| crystal | space group | method | result |
|---|---|---|---|
| NaBaTaReO$_{6}$ | No. 131 | HSE06 hybrid DFT | volume of the unit cell 253.4 Å³; number of atoms in the cell 20 |
| CoCu$_{3}$ | No. 221 | RPBE | unit cell volume 48.83 Å³; number of formula units Z 1; volume per atom 12.21 Å³ |